Computed values

[r2SCAN meta-GGA] KCa4B3O9 [Ama2]: me* = 0.57 m₀
[HSE06 hybrid DFT] CrZnAsO6 [P4_2nm]: size of the largest magnetic moment inside any chromium atomic sphere = 1.11 μ_B, size of the largest magnetic moment inside any oxygen atomic sphere = 0.10 μ_B
[r2SCAN meta-GGA] V3Se4 [C2/m]: average phonon frequency = 181 cm-1, Debye temperature from the mean phonon frequency = 348 K, largest gap in the phonon spectrum = 0 cm-1, zero-point vibrational energy (ZPVE) = 33.7 meV/atom, specific heat at constant volume at 298 K = 0.347 J/g·K
[r2SCAN meta-GGA] AgAs2 [P21/c]: magnetic moment = 0.00 Bohr magnetons per atom
[DFT (PBEsol)] Ga3IrLa [I4mm]: lowest zone-center optical phonon frequency (negative if imaginary) = 61.80 cm-1
[TASK] NbLa2KO6 [R3]: median photon energy of the optical transitions = 9.744 eV
[r2SCAN meta-GGA] Al9Pd3Y [R32]: average QTAIM atomic volume of Y = 15.9 Å^3, average QTAIM atomic volume of Pd = 34.7 Å^3, average QTAIM atomic volume of Al = 11.9 Å^3
[r2SCAN meta-GGA] Bi2Pd3Ba(1 1 -3) [C2/m]: vacuum work function = 3.81 eV